Calculated properties

DFT (r2SCAN) run on Y2NiP2 (space group P63/mmc), (11-28) surface, no spin finished: surface energy = 1.40 J/m2
r2SCAN+U run on NaCrF4 (sodium chromium fluoride) (space group P21/c) finished: bulk modulus = 50 GPa
r2SCAN+rVV10 run on Rb2CeCl4F2 (space group C2/m) finished: energy above hull = 21 meV/atom, cohesive energy = 4.25 eV/atom, density = 3.45 g/cm³
DFT (r2SCAN) run on intermetallic VFe4Pt5 (space group P4/mmm) finished: electrons per atom (filled shells, V 3d) = 3.9, band centre from the Fermi level (filled shells, V 3d) = -2.02 eV, electrons per atom (filled shells, Fe 3d) = 6.5, band centre from the Fermi level (filled shells, Fe 3d) = -3.27 eV, electrons per atom (filled shells, Pt 5d) = 9.0, band centre from the Fermi level (filled shells, Pt 5d) = -3.96 eV